Calculated properties

Compound	Space group	Method	Result
ScSi	Pnma	r²SCAN	volume of the conventional unit cell 144.5 Å³; number of formula units Z 4
B2 MgAg	-	LDA	unit cell volume (2 atoms) 33.91 Å³; volume per atom 16.96 Å³
MgZn2S3	#156	MACE-MPA-0 (machine-learned potential)	unit cell volume (Z = 2) 254.8 Å³
Au2ZnSnSe4	I-42m	r²SCAN	volume of the unit cell 416.4 Å³; number of atoms in the cell 16
Hg2GeSiAs4	#39	PET-OMAD-S (machine-learned potential)	cell volume 789.2 Å³; number of atoms in the cell 32
GdRhBiH2	#194	r²SCAN	cell volume V 152.9 Å³; number of atoms in the cell 10
ramsdellite TiO2	Pnma	HSE06	unit-cell volume (Z = 4) 136.2 Å³
Sc3InN4	#166	PBE	cell volume V (hexagonal axes) 285.8 Å³; number of formula units Z 3; volume per atom 11.91 Å³
Ba3ZrTi2O9	Pmm2	r²SCAN	volume of the unit cell 205.2 Å³; number of atoms in the cell 15; volume per atom 13.68 Å³
Ga3BP3Bi	#38	PET-OMat-S (machine-learned potential)	cell volume V (Z = 2) 336.1 Å³
CsMgInF6	#74	r²SCAN	unit-cell volume 605.5 Å³; number of formula units Z 4
NbAlSb	P4/nmm	r²SCAN+rVV10	unit cell volume (Z = 2) 117.0 Å³